Calculated properties

DFT (r2SCAN) gives A15 trivanadium silicide a cell volume V (Z = 2) of 102.3 Å³.